Computed values

Crystal & Space group & System & measured & Theory & Remark & Result \\
\hline
La$_2$Ir$_2$Zn$_3$ & No. 12 & - & - & r2SCAN & - & electrons per atom (filled shells, Zn 3d) 9.9; band centre from the Fermi level (filled shells, Zn 3d) -7.27 eV \\
Mg$_2$Au$_3$ & No. 43 & - & - & r2SCAN & - & reflectance (450 nm) 71 %; reflectance (550 nm) 71 %; reflectance (633 nm) 71 %; reflectance (650 nm) 72 % \\
(010) FrPbBi surface & No. 44 & film thickness 10.8 Å & - & PET-MAD-S 1.6 (machine-learned potential) & - & surface energy 0.20 J/m2 \\
PdTi2S6 & P-1 & - & - & r2SCAN+rVV10 & - & mean on site force constant (Pd) 196 N/m; mean on site force constant (Ti) 208 N/m; mean on site force constant (S) 150 N/m \\
Ga$_8$As$_7$N & No. 216 & - & - & r2SCAN & - & mean on site force constant (Ga) 155 N/m; mean on site force constant (As) 187 N/m; mean on site force constant (N) 134 N/m \\
Y$_2$NiFeO$_6$ & No. 14 & - & - & r2SCAN+U & - & states at the Fermi level per eV per atom of its element (Y 4d) 0.013; states at the Fermi level per eV per atom of its element (Ni 3d) 0.18; states at the Fermi level per eV per atom of its element (Fe 3d) 0.15; states at the Fermi level per eV per atom of its element (O 2p) 0.14 \\
AgCuZnF$_6$ & No. 163 & - & - & r2SCAN shifted to the HSE06 gap & - & calculated onset above band gap 0.00 eV; onset of direct absorption at 10 per μm 1.33 eV \\
GePoO$_4$ & No. 141 & - & - & r2SCAN & - & mean electron mass 1.10 m_e \\
LiTiF$_5$ & No. 15 & Pm incorporated on the Li sublattice & - & r2SCAN with HSE06 band edges & further charges may be stable; 4f levels left out & transition level above valence band (+2/+1) 5.11 eV; transition level below conduction band (+2/+1) 1.27 eV \\
La$_3$NiAl$_3$Sn$_2$ & No. 189 & - & - & r2SCAN & - & mean Bader charge (La) 1.32 e; mean Bader charge (Ni) -1.33 e; mean Bader charge (Al) 0.10 e; mean Bader charge (Sn) -1.47 e \\
Fe$_{11}$O$_{12}$ & No. 2 & - & - & r2SCAN+U & - & energy above hull 40 meV/atom; density 5.63 g/cm³ \\
Mo$_3$Cr$_3$Si$_2$ & No. 155 & - & - & r2SCAN & - & reflectance (450 nm) 60 %; reflectance (550 nm) 61 %; reflectance (633 nm) 62 %; reflectance (650 nm) 62 % \\
SrPdAgSi$_2$ & No. 119 & - & - & r2SCAN & - & elastic constant (C11) 155 GPa; elastic constant (C12) 47.2 GPa; elastic constant (C13) 73.0 GPa; elastic constant (C33) 156 GPa; elastic constant (C44) 55.0 GPa; elastic constant (C66) 38.0 GPa \\
SrLaAuSeS2 & Cmcm & - & - & r2SCAN+rVV10 & - & electron mass (along a) 0.33 m_e; electron mass (along b) 0.39 m_e; electron mass (along c) 0.42 m_e \\
NiCu$_2$Sn$_2$ & No. 187 & - & - & HSE06 & - & lowest optical phonon at the zone centre (negative if imaginary) 86.13 cm⁻¹ \\
β-strontium imide & - & C incorporated on the N sublattice, under the most favorable growth conditions for the defect & - & r2SCAN with HSE06 band edges & - & formation energy with Fermi level at valence band top (charge +2) 0.73 eV; formation energy with Fermi level at valence band top (charge 0) 3.28 eV; formation energy with Fermi level at valence band top (charge -1) 5.00 eV \\
Y$_5$CSe$_4$ & No. 139 & - & - & r2SCAN & - & plasma frequency 3.95 eV; rms Fermi velocity 6.39 ×10⁵ m/s; resistivity times mean free path 20.7 ×10⁻¹⁶ Ω m²; lowest plasma frequency 1.78 eV; highest plasma frequency 4.67 eV; resistivity times mean free path along best axis 15.1 ×10⁻¹⁶ Ω m² \\
thallium indium disulfide & No. 15 & - & - & r2SCAN+rVV10 & - & hole mass (at 6° from c) 0.23 m_e; hole mass (along b) 0.72 m_e; hole mass (at 6° from the normal to the bc plane) 0.84 m_e \\
Fm-3m NaBr(100) on Pm-3m CsBr(110) & - & - & - & r2SCAN+rVV10 with HSE06 band edges & - & valence offset (film less substrate) 0.113 eV; conduction offset (film less substrate) -0.115 eV \\
Fe$_2$AsSe$_3$ & No. 6 & - & - & r2SCAN & - & largest spin moment within a sphere 1.13 μB \\
KLa$_2$NbO$_6$ & No. 12 & - & - & HSE06 & - & lattice thermal conductivity along a at 300 K by the Boltzmann equation in HSE06 3.41 W/(m K); lattice thermal conductivity along b at 300 K by the Boltzmann equation in HSE06 4.08 W/(m K); lattice thermal conductivity along c at 300 K by the Boltzmann equation in HSE06 2.63 W/(m K); free path beyond which half of the heat is carried at 300 K by the Boltzmann equation in HSE06 27.4 nm; mean lattice thermal conductivity with one isotope of each element at 300 K by the Boltzmann equation in HSE06 3.35 W/(m K); share of the heat-carrying phonons' scattering that is by four-phonon collisions at 300 K by the Boltzmann equation in HSE06 4.5 % \\
Pd$_4$CuInP & No. 123 & - & - & r2SCAN & - & interband ε2 (3 eV) 10; interband ε2 (5 eV) 6.3 \\
ScPt$_2$Zn$_3$ & No. 65 & - & - & r2SCAN+SOC & - & calculated band gap 0.00 eV \\
BaMgAu$_2$Zn & No. 22 & - & - & MACE-MPA-0 (machine-learned potential) & - & volume 24.6 Å³/atom \\
vacancy-ordered layered perovskite cesium bismuth bromide & - & - & - & r2SCAN shifted to the HSE06 gap with spin–orbit coupling & - & refractive index at long wavelengths 2.12; electronic permittivity 4.51; refractive index at 589 nm 2.37; birefringence at long wavelengths 0.001; birefringence at 589 nm 0.016; onset of direct absorption at 1 per μm 2.42 eV \\
Na$_2$HoYS$_4$ & No. 10 & - & - & r2SCAN shifted to the HSE06 gap & 4f levels left out & onset of direct absorption at 1 per μm 4.06 eV; calculated onset above band gap 0.83 eV; onset of direct absorption at 10 per μm 4.11 eV; direct absorption at 589 nm 0.00 per μm; efficiency of an ideal solar cell 0.5 μm thick by direct absorption 0.0 % \\
Ca2SnO4 & Pbam & - & band gap = 5.05 eV & HSE06 & - & calculated band gap 4.55 eV \\
ZrNbSb & No. 139 & - & - & AM05 & - & density of states within about 0.2 eV of the Fermi level 0.571 states/eV per atom \\
RuCo$_5$ & No. 65 & - & - & r2SCAN & without LO-TO splitting & top optical phonon 279 cm-1 \\
Ba2Cu(AsO4)2 & C2/m & - & - & r2SCAN shifted to the HSE06 gap & - & refractive index at 589 nm (along c) 1.66; refractive index at 589 nm (perpendicular to the bc plane) 1.71; refractive index at 589 nm (along b) 1.73 \\
Cd$_2$Sn$_2$S$_3$Te & No. 38 & - & - & rVV10 & without LO-TO splitting & top optical phonon 226 cm-1 \\
Ca3Al2P4 & C2/c & at 600 K & - & r2SCAN & - & frequency below which heat is carried in 100 nm grains (50%) 71 cm-1; frequency below which heat is carried in 100 nm grains (90%) 226 cm-1 \\